Computed values

Crystal & Symmetry & Case & Theory & Result \\
\hline
LaTi2PdAu & I4mm & cell parameters taken from LaTi2PdRh & hybrid DFT (HSE06) & lowest zone-centre optic mode frequency (negative when imaginary) 105.6 cm-1 \\
Rb2AuLiSe2 & C2/m & - & PET-OMAD-S (machine-learned potential) & lowest zone-centre optic mode frequency (negative when imaginary) 26.02 cm-1 \\
barium digermanate & C2/c & - & DFT (r2SCAN) & lowest zone-centre optic mode frequency (negative when imaginary) -28.76 cm-1; mean clamped-ion dielectric constant 3.767; long-wavelength index of refraction (isotropic average) 1.941 \\
LuTiSn & P4/nmm & - & MACE-MPA-0 (machine-learned potential) & lowest zone-centre optic mode frequency (negative when imaginary) 51.54 cm-1 \\
Mg3Sc2Fe & P4/mmm & - & DFT (r2SCAN) & lowest zone-centre optic mode frequency (negative when imaginary) 106.4 cm-1 \\
LaYPt2 & Amm2 & - & SevenNet-0 (machine-learned potential) & lowest zone-centre optic mode frequency (negative when imaginary) 52.88 cm-1 \\
RbCdClBr2 & P2_1/m & +1.5% isotropic strain within the (001) plane & DFT (PBEsol) & lowest zone-centre optic mode frequency (negative when imaginary) 34.89 cm-1; mean clamped-ion dielectric constant 3.306; long-wavelength index of refraction (isotropic average) 1.818 \\
YIn2AlN4 & Cmmm & - & DFT (PBEsol) & lowest zone-centre optic mode frequency (negative when imaginary) 91.78 cm-1 \\